Cs(H2SeO3)(HSeO3) (P1); HSE06; computed band gap: 5.7 eV; vs experiment: Cs(H2SeO3)(HSeO3) (P-1): optical gap 4.77 eV (single crystal, 293 K, optical absorption edge)
ZrFeNiAl (F-43m); r2SCAN; interband ε2 (0.5 eV): 71; interband ε2 (0.75 eV): 41; interband ε2 (1 eV): 27; interband ε2 (1.25 eV): 19; interband ε2 (1.5 eV): 17; interband ε2 (2 eV): 17
ordered Sc0.25In0.25Al0.5N (#10); M06; computed band gap: 3.8 eV
BrClGeLa2 (#156); r2SCAN; r2SCAN gap without the coupling: 0.62 eV
BaBi3Cu (#31); r2SCAN+rVV10; plasma frequency: 3.82 eV; rms Fermi velocity: 5.86 ×10⁵ m/s; resistivity times mean free path: 20.9 ×10⁻¹⁶ Ω m²; lowest plasma frequency: 3.40 eV; highest plasma frequency: 4.42 eV; resistivity times mean free path along best axis: 16.6 ×10⁻¹⁶ Ω m²
CeCl8Na2Sr (#10); r2SCAN + spin-orbit coupling; valence spin splitting: 0.00 meV; valence spin splitting coefficient α: 0.00 eV Å; conduction spin splitting: 0.00 meV; conduction spin splitting coefficient α: 0.00 eV Å
cubic Mg2Sn (111) deposited on cubic BaZrO3 (110); r2SCAN+rVV10; work of separation: 1.01 J/m²; shortest distance across: 1.93 Å; interface dipole: 0.594 eV
HgK2O2 (#139), at 300 kelvin; r2SCAN; lattice thermal conductivity within one 100 nm grain (a): 1.9 W/(m K); lattice thermal conductivity within one 100 nm grain (b): 1.9 W/(m K); lattice thermal conductivity within one 100 nm grain (c): 3.0 W/(m K)
YRhPt (C2/m), Ag substituting for Rh, 1 in 12; HSE12s; density of states within about 0.4 eV of the Fermi level: 0.612 states/eV per atom
junction between KNbO3 and BiScO3 on BiScO3(001); a dielectric-dependent hybrid + spin-orbit coupling (remark: this method failed a lab check: barrier for electrons); electron barrier from the first layer into the second: 1.128 eV
CuCr4VSe8 (F-43m); r2SCAN; energy above hull: 19 meV/atom; cohesive energy: 3.85 eV/atom; density: 5.46 g/cm³
ordered Sn0.5Ge0.5O2 (#65), nitrogen dopant on an oxygen site, 4h position, fractional coordinates 0.21, 0, 0.5; r2SCAN with HSE06 band edges (remark: further charges may be stable); zero phonon line (hole capture at charge -1): 2.29 eV; relaxation energy (hole capture at charge -1): 0.94 eV; mean phonon energy (hole capture at charge -1): 57 meV; lower bound on the Huang Rhys factor (hole capture at charge -1): 16.3; classical barrier to nonradiative capture (hole capture at charge -1): 0.49 eV; emission peak if radiative (hole capture at charge -1): 1.35 eV
Ce4Pa3UN8 (R-3m); r2SCAN; sizes of spin moments (with spin-orbit coupling, Ce): 0.60 μB; sizes of spin moments (with spin-orbit coupling, U): 0.75 μB; net spin moment (with spin-orbit coupling): 0.67 μB per formula unit
NiO24Ti11 (100) surface (#71), on: anion; r2SCAN+U; adsorption energy of H on an anion: -2.90 eV
spinel magnesium chromite; r2SCAN+U; rms displacement along one axis at 298 K (Mg): 0.068 Å; rms displacement along one axis at 298 K (Cr): 0.057 Å; rms displacement along one axis at 298 K (O): 0.067 Å
C2H14Mn2N2O10P2 (#1); r2SCAN+U+rVV10; energy above hull: 42 meV/atom; density: 2.44 g/cm³